{"formula": "Heusler Pd2HfAl", "sg": "Fm-3m", "xc": "r²SCAN", "bulk modulus [GPa]": 169}
{"formula": "ilmenite-type MgGeO3", "sg": "R-3", "case": "O-site Cl (Cl_O)", "xc": "r2SCAN with HSE06 band edges", "remark": "further charges may be stable", "unpaired electrons (charge +1)": 0.00, "unpaired electrons (charge 0)": 1}